First-principles data

compound; space group; system; method; remark; result; observed
amorphous In18Ag14Te68; -; -; r2SCAN with HSE06's shift; "a learned potential made the glass; this method failed a lab check: Tauc gap, between like materials"; calculated Tauc gap 0.568 eV; -
A-site-ordered perovskite Co2LaBaO6; -; -; HSE06 hybrid DFT; -; sizes of the largest moments within atomic spheres (Co) 2.82 μB; -
Bi2Pt4Ti3Sb2; I-42m; -; r2SCAN meta-GGA; -; "energy above hull 16 meV/atom; cohesive energy 4.96 eV/atom; density 10.83 g/cm³; formation energy with spin-orbit coupling -0.705 eV/atom"; -
KSbF6 (potassium antimony hexafluoride); R-3; on the lattice of KUF6; SevenNet-l3i5 (machine-learned potential); -; "elastic constant C11 12.77 GPa; elastic constant C12 11.80 GPa; elastic constant C13 5.99 GPa; elastic constant C33 10.17 GPa; elastic constant C44 4.45 GPa"; -
P63/mmc Hf(0001) on I4mm BaSrTi2O6(100) [perovskite (110)]; -; -; r2SCAN+rVV10 with HSE06 band edges; this method failed a lab check: a barrier's change between two metals on one substrate; "electron barrier 0.03 eV; hole barrier 3.27 eV"; -
Sn2Pt2TaSc; Pmn2_1; -; r2SCAN meta-GGA; -; "electrons per atom (filled shells, Sn 5s) 1.4; band centre from the valence band top (filled shells, Sn 5s) -7.96 eV; electrons per atom (filled shells, Sn 5p) 3.1; band centre from the valence band top (filled shells, Sn 5p) -3.12 eV"; -
CeCsS2; R-3m; -; r2SCAN+rVV10; -; formation energy -2.13 eV/atom; -
Ni12GaGe3; P4/mmm; -; r2SCAN + spin-orbit coupling; -; spin magnetisation 0.11 T; -
AgKS2O7; P-1; -; HSE06 hybrid DFT; -; "calculated least direct gap 4.96 eV; calculated band gap with spin-orbit coupling 4.91 eV"; -
Hf2MgO5; Cmcm; O_{i} defect; HSE06 hybrid DFT; -; "transition level above valence band (-1/-2) 3.71 eV; transition level below conduction band (-1/-2) 2.74 eV"; -
CdI2-type SiS2; P-3m1; sheet, 1 layer; DFT-LDA; -; cleavage energy 0.15 J/m2; -
Be(OH)2; P212121; -; r2SCAN meta-GGA; -; "energy above hull 0.0 meV/atom; cohesive energy 4.66 eV/atom; density 1.97 g/cm³"; cohesive energy = 517.98 kcal/mol (single crystal, atomization enthalpy at 298.15 K), density = 1.92 g/cm³ (behoite (β))
NH4I; P4/nmm; -; r2SCAN+rVV10; -; "quadrupole coupling size (H) 0.198 MHz; highest NQR line (H) 0.149 MHz; field gradient Vzz (I) -1.22 ×10²¹ V/m²; field gradient's asymmetry (I) 0.00; quadrupole coupling size (I) 20.3 MHz; highest NQR line (I) 6.10 MHz"; -
SnAu8S6; Pna2_1; -; MPB, on r2SCAN with the gap of HSE06; -; least pitch of two waveguides at 1550 nm 1369 nm; -
SnCd2GeP4; I-4; (001) slab, a half-occupied layer of P termination above CdGe, from the bulk band edges; HSE06 hybrid DFT; -; surface electron affinity 4.34 eV; -
quartz (silicon(IV) oxide); P3_221; (P_{Si}–Vac_{O}) defect complex; PBE0; -; transition level above valence band (+1/0) 5.91 eV; -
TiCrTe4; P2/m; -; r2SCAN+rVV10; -; volume 27.4 Å³/atom; -
C8H8N6NiS2; P2_1/c; -; r2SCAN+rVV10; -; volume 10.9 Å³/atom; -
2H-WTe2; P63/mmc; +0.8% uniaxial strain along [0001]; HSE06 hybrid DFT; doubtful: the k-points may have missed a band edge, or a crossing of bands; calculated band gap 1.32 eV; WTe2 (1T', 6-layer polytype): band gap = 0.06 eV (quantum spin Hall monolayer on bilayer graphene/6H-SiC, ARPES)
TiAlLa3S7; P6_3; -; r2SCAN meta-GGA; -; "effective density of valence states at 300 K 2.6e+20 per cm³; distance to the next valence band of its spin 0.00 eV; distance to the valence top of the other spin 1.88 eV"; -
K4Pu3SbS8; R-3m; -; r2SCAN+rVV10; -; site moments (Pu) 4.75 μB; -
CuMgBaAs2; I-4m2; -; r2SCAN meta-GGA; -; resistivity times mean free path along worst axis 23.7 ×10⁻¹⁶ Ω m²; -
ScInGe2O7; C2; on the lattice of YScGe2O7; r2SCAN meta-GGA; without LO-TO splitting; highest zone-center phonon frequency 982 cm-1; -
CuYSn; P63mc; -; HSE06 hybrid DFT; -; density of states within about 0.2 eV of the Fermi level 0.108 states/eV per atom; -
InBiF6; R-3; -; r2SCAN meta-GGA; -; r2SCAN gap without the coupling 4.81 eV; -
ScCrO3 (scandium chromite); Pnma; (001) slab, 5.0 Å film; HISS; not the ground state; calculated band gap 4.35 eV; -
AgBa3; Immm; -; r2SCAN meta-GGA; -; "colour CIELAB (L*) 72; colour CIELAB (a*) 3; colour CIELAB (b*) 2; colour CIELAB (C*) 4"; -
ordered Mg0.125Zn0.875Se; F-43m; Mg_{Zn} defect, site 4b at 0.5 0.5 0.5, in the growth that favours it most; r2SCAN with HSE06 band edges; -; formation energy with Fermi level at valence band top (charge 0) 0.04 eV; -
elemental silicon-I; -; (Bi_{Si}–C_{i}) defect complex; HSE06 hybrid DFT; -; "binding energy (positive if they attract) (Fermi level at the valence band's top) 0.11 eV; binding energy (positive if they attract) (Fermi level at mid-gap) 0.44 eV"; -
chalcopyrite SnMgAs2; -; -; Boltzmann equation in r2SCAN+rVV10; -; "share of the lattice thermal conductivity that is tunnelling between modes at 300 K by the Boltzmann equation in r2SCAN 0.93 %; ratio of the best direction's lattice thermal conductivity to the worst's at 300 K by the Boltzmann equation in r2SCAN 1.04; lattice thermal conductivity in its worst direction at 300 K by the Boltzmann equation in r2SCAN 12.90 W/(m K); mean width of the phonons, as a share of their frequency, at 300 K by the Boltzmann equation in r2SCAN 0.77 %; mean lattice thermal conductivity in r2SCAN with dispersion forces at 300 K 13.1 W/(m K)"; -
Ba2Sr6MnTi7O24; Cmm2; -; r2SCAN+U; -; distance to the next valence band of its spin 0.00 eV; -
V2Zn3CaO8; R-3m; -; DFT (PBEsol); -; "shear modulus (Hill average) 51.83 GPa; Young's modulus (Hill average) 140.1 GPa; highest zone-centre vibration of the computed cell 696.6 cm⁻¹; largest spin moment on one atom 0.778 μB; energy of mixing from Ca2VO4 and Zn2VO4 in the Fd-3m structure 13.47 meV/atom; Poisson's ratio (Hill average) 0.351"; -